Calculated properties

Th2Te5 (space group Cmcm)
functional: r²SCAN+D4
magnetic moment: 0.00 μB per formula unit

monoclinic Na2ZnBr4 (space group Pc, #7)
functional: r²SCAN+rVV10
magnetic moment: 0.00 μB per formula unit